Formula & Space group & Case & Method & Result \\
\hline
1T-zirconium ditelluride & P$\bar{3}$m1, no. 164 & - & DFT-PBEsol & logarithmic mean energy of the phonons that couple 12.1 meV; London penetration depth without defects 73 nm; coherence length without defects 2949 nm; product of λ and the phonons' mean square energy 78 meV² \\
Sc4BC4 & I4/mmm & spin-orbit: if heavy & DFT-r2SCAN & logarithmic mean energy of the phonons that couple 40.4 meV; product of λ and the phonons' mean square energy in r2SCAN, with any correction for spin-orbit coupling 650 meV² \\